Simulation summary

orthorhombic NbAuZnAl [Pmmm] / r2SCAN / second-order elastic constant C44 82.6 GPa / second-order elastic constant C55 87.5 GPa / second-order elastic constant C66 84.9 GPa
monoclinic Sr2Cu(PO4)2 [C2/m] / r2SCAN / mean force-constant self-term for Sr 109 N/m / mean force-constant self-term for Cu 237 N/m / mean force-constant self-term for P 1013 N/m / mean force-constant self-term for O 330 N/m
orthorhombic BaCl2·H2O [Pnma], point defect V(Cl), 4c position, (x, y, z) = (0.4, 0.25, 0.38) / HSE06 / (+1/0) donor level above the valence band 5.33 eV / (+1/0) donor level below the conduction band 1.29 eV / (0/-1) acceptor level above the valence band 5.97 eV / (0/-1) acceptor level below the conduction band 0.65 eV
K3AgU3S8 [R-3m] / r²SCAN+rVV10 / convex hull distance ΔE_hull 51 meV atom⁻¹ / cohesive energy per atom 4.80 eV/atom / theoretical density 4.91 g/cm³ / formation energy per atom including spin-orbit coupling -1.563 eV/atom
orthorhombic KVO3 [Pbcm], element: V / r²SCAN+U, harmonic / lowest ω_opt(Γ) (r2SCAN+U, < 0 if imaginary) 42 cm⁻¹ / r2SCAN+U wavenumber of the highest optical mode at Γ excluding the non-analytical term 1001 cm⁻¹ / wavenumber of the softest cell-doubling mode from r²SCAN+U (negative when imaginary) 23 cm⁻¹ / largest imaginary phonon frequency (r2SCAN+U, reported as negative, 0 if none) 0 cm⁻¹ / maximum phonon frequency (r2SCAN+U) 1019 cm⁻¹ / average phonon frequency (r2SCAN+U) 354 cm⁻¹
rhombohedral LaYAsTe [R3m] / r²SCAN+rVV10 / second-order elastic constant C11 122 GPa / second-order elastic constant C12 34.9 GPa / second-order elastic constant C13 52.4 GPa / second-order elastic constant C33 106 GPa / second-order elastic constant C44 58.0 GPa / second-order elastic constant C14 22.9 GPa
cubic BePo [F-43m] / HSE06+D3 / calculated smallest direct band-gap energy E_g,dir 2.87 eV / calculated band gap in the presence of spin-orbit coupling 1.22 eV / theoretical density 7.67 g/cm³ / energy relative to the most stable decomposition products -86 meV atom⁻¹; vs expt.: density = 7.3 g/cm³ (sphalerite)
tetragonal Rh4AuIn3 [P4/mmm] / r2SCAN / bulk modulus B_0 178 GPa
rhombohedral Ba2Au6ZnGa [R-3m] / r2SCAN / spectral width of the indefinite-permittivity range 0.00 eV / interband ε_2 averaged over 800–2500 nm 34
alpha-ZnP2O6, point defect O(i), in the growth limit that most favours this defect / r²SCAN with HSE06 band edges (remark: further charges may be stable) / defect formation enthalpy with the Fermi energy at midgap 3.29 eV
hexagonal Gd3(SeO3)4F [P6_3mc] / r2SCAN / bulk modulus B_0 53 GPa
tetragonal YTe2 [P4/nmm] / r²SCAN+rVV10 / calculated VBM–CBM gap 0.00 eV
baddeleyite (ZrO2), La(Zr)-Ti(Zr) pair / HSE06 (remark: the host may rearrange around La_Zr–Ti_Zr(+2)) / M_tot (q = +2) 3 Bohr magnetons
cubic Sr4Ir6O19 [I23] / r2SCAN / N(E_F) 0.20 per eV per atom
orthorhombic Th5Si6 [Cmmm] / r2SCAN / theoretical density 8.61 g/cm³ / energy relative to the most stable decomposition products 10 meV atom⁻¹ / cohesive energy per atom 5.94 eV/atom / density of states at the Fermi level 0.56 per eV per atom
LaPdTe [P-6m2] / rev-vdW-DF2 / Θ_D (elastic) 238.2 K